Calculated properties

trigonal hafnium manganese oxide (HfMn2O6) (P-31m, #162) by r2SCAN+rVV10 (remark: not the ground state) => total magnetic moment per atom 0.7 μB per atom
tetragonal nickel indium arsenide (Ni8In2As) (P4/mmm, #123) by r2SCAN => total magnetic moment per atom 0.0 μB per atom
tetragonal AgCdLiS4Si (I-4, #82) by r2SCAN+rVV10 => total magnetic moment per atom 0.0 μB per atom
monoclinic scandium hafnium nitride (ScHf5N6) (C2/m, #12) by PBEsol => total magnetic moment per atom 0.0 μB per atom
monoclinic Ba3PSb (P21/c, #14) by r2SCAN+rVV10 => total magnetic moment per atom 0.0 μB per atom
tetragonal Be2S20Si9 (I-42m, #121) by HSE06 => total magnetic moment per atom 0.0 μB per atom
tetragonal Bi2HoIO4 (P4/mmm, #123) by r2SCAN => total magnetic moment per atom 0.5 μB per atom
monoclinic intermetallic Ti3Ta2Co2 (C2/m, #12) by r2SCAN => total magnetic moment per atom 0.1 μB per atom
hexagonal intermetallic ScHfAl (P63/mmc, #194) by r2SCAN => total magnetic moment per atom 0.0 μB per atom
tetragonal Cu2EuNbO8Sr2 (I4/mcm, #140) by r2SCAN => total magnetic moment per atom 0.4 μB per atom
triclinic cobalt manganese fluoride (Co3MnF12) (P-1, #2) by r2SCAN+U => total magnetic moment per atom 0.4 μB per atom
triclinic intermetallic YSc3Hf (P-1, #2) by r2SCAN => total magnetic moment per atom 0.0 μB per atom
orthorhombic intermetallic Fe6RhIr5 (Cmmm, #65) by r2SCAN => total magnetic moment per atom 0.0 μB per atom
monoclinic manganese cobalt boride (Mn5Co3B8) (Cm, #8) by r2SCAN => total magnetic moment per atom 0.7 μB per atom
Ru7Si8 (Pm-3m) by r2SCAN => total magnetic moment per atom 0.0 μB per atom
triclinic Ca5Co3O16Si4 (P-1, #2) by r2SCAN+U => total magnetic moment per atom 0.3 μB per atom
orthorhombic intermetallic GdSn2 (Cmcm, #63) by r2SCAN => total magnetic moment per atom 0.0 μB per atom
triclinic francium plutonium chloride (Fr3Pu2Cl8) (P-1, #2) by r2SCAN+U => total magnetic moment per atom 0.8 μB per atom
delafossite CuScO2 (R-3m) by PBEsol => total magnetic moment per atom 0.3 μB per atom
orthorhombic rubidium gallium arsenide (Rb3Ga2As2) (Immm, #71) by LDA => total magnetic moment per atom 0.0 μB per atom
rhombohedral manganese fluoride (Mn7F16) (R-3, #148) by r2SCAN+U => total magnetic moment per atom 0.0 μB per atom
hexagonal barium platinum nickel antimonide (Ba2PtNiSb2) (P-6m2, #187) by PBEsol => total magnetic moment per atom 0.0 μB per atom
cubic intermetallic TiMn4Sn (F-43m, #216) by r2SCAN => total magnetic moment per atom 0.0 μB per atom
rhombohedral intermetallic MnCo2Ga5 (R-3m, #166) by r2SCAN => total magnetic moment per atom 0.2 μB per atom
orthorhombic intermetallic Mn5Co6Al (Cmmm, #65) by r2SCAN => total magnetic moment per atom 1.7 μB per atom
tetragonal intermetallic Co8Pt (I4/mmm, #139), fixed Co8Ni cell by HSE06 => total magnetic moment per atom 1.8 μB per atom
orthorhombic lithium aluminum fluoride (Li5AlF8) (Pmc21, #26) by r2SCAN => total magnetic moment per atom 0.0 μB per atom
monoclinic ordered Hf0.75Ti0.25V2 (Cm, #8) by r2SCAN (remark: the magnetic order is undecided) => total magnetic moment per atom 0.3 μB per atom
La5W2O12 (C2/m) by r2SCAN+U => total magnetic moment per atom 0.1 μB per atom
hexagonal intermetallic CrPt5 (P-62m, #189) by r2SCAN => total magnetic moment per atom 0.0 μB per atom
Hf2Mn2Si2C (C2/m) by r2SCAN => total magnetic moment per atom 0.0 μB per atom
La5Ge3 (P63/mcm) by r2SCAN+D3 => total magnetic moment per atom 0.2 μB per atom